{"formula": "Al2Mg", "sg": "Fd-3m, no. 227", "xc": "GGA-PBEsol", "volume of the conventional unit cell (Z = 8) [Å³]": 444.1}